AlBN2 [P-6m2, hexagonal] by DFT-LDA -> unit cell volume (Z = 1) 47.71 Å³, volume per atom 11.93 Å³
Na2Bi2Fe2O7 [P-3m1, trigonal] by PBE+U -> cell volume (13 atoms) 247.0 Å³
Pd4SiGe3 [P21/m] by DFT (PBEsol) -> conventional cell volume 248.1 Å³, number of formula units Z 2
CuGeSbTe [P3m1, trigonal] by r²SCAN+rVV10 -> cell volume V (4 atoms) 107.1 Å³
fluorite-type cobalt disilicide by r2SCAN meta-GGA -> cell volume V 150.0 Å³, number of formula units Z 4
MgPSe3 [R-3, rhombohedral] by DFT (PBE) -> unit-cell volume (hexagonal axes, Z = 6) 838.5 Å³
RbCaCoBr5 [C2/c, monoclinic] by r²SCAN+U+rVV10 -> unit cell volume 1086 Å³, number of formula units Z 4, volume per atom 33.93 Å³
TiVO4 [Cmmm, orthorhombic] by DFT (PBEsol) -> volume of the conventional unit cell 120.2 Å³, number of atoms in the cell 12